With r²SCAN+rVV10, we obtain for a film of ZnSnAs2 (101) (I-42d) on AgInSe2 (101) (I-42d), coincidence cell 2 a work of separation of 0.64 J/m^2 and a shortest interfacial contact distance of 2.48 angstrom.
With SG4, we obtain for Au5Sc (10-10) (P-62m, no. 189) (8.6-Å-thick slab) a workfunction of 4.65 eV.